crystal; symmetry; theory; result
O₆Sn₂Zr; Pmn2₁, #31; r2SCAN meta-GGA; "cell volume 222.5 Å³; number of formula units Z 2; volume per atom 12.36 Å³"
GdS₂Tl; R3̄m, #166; HSE06 hybrid DFT; "unit cell volume (hexagonal axes) 323.8 Å³; number of atoms in the cell 12"
InSb₂; P6/mmm, #191; r2SCAN meta-GGA; "conventional cell volume 83.75 Å³; number of atoms in the cell 3"
EuGaRh; P4/nmm, #129; r2SCAN meta-GGA; "unit-cell volume 131.8 Å³; number of formula units Z 2"
In2SnGeSe4; P2/m; MACE-MPA-0 (machine-learned potential); "unit cell volume 205.8 Å³; number of atoms in the cell 8"
Mg₂Si; Fm3̄m, #225; SCAN; volume of the conventional unit cell (Z = 4) 251.5 Å³
InGaO3; Pnma; GGA-PBEsol; cell volume V (20 atoms) 211.3 Å³
Al₅As₆GaIn₂Sb₂; Fmm2, #42; HSE06 hybrid DFT; "volume of the unit cell (64 atoms) 1644 Å³; volume per atom 25.68 Å³"
Al₃GaMg₂Te₈; C2, #5; GGA-PBEsol; "unit cell volume 889.6 Å³; number of formula units Z 2"
IrMg₃Y₄; P4/mmm, #123; r2SCAN meta-GGA; "conventional cell volume 204.2 Å³; number of formula units Z 1"
Al₂NiRu; Fm3̄m, #225; r2SCAN meta-GGA; cell volume V (Z = 4) 200.3 Å³
rock-salt LuTe; Fm3̄m, #225; revTPSS; "unit cell volume 214.2 Å³; number of formula units Z 4; volume per atom 26.77 Å³"